DFT results

## PtO2 (110) contacted by Pt (100)
r2SCAN+rVV10 with HSE06 band edges results
remark: this method failed a lab check: a barrier's change between two metals on one substrate
Schottky barrier height for electrons: 0.832 eV
Schottky barrier height for holes: 1.28 eV

## Pt (111)/BaO-terminated BaZrO3 (001) stack
r2SCAN+rVV10 with HSE06 band edges results
Schottky barrier height for electrons: 2.81 eV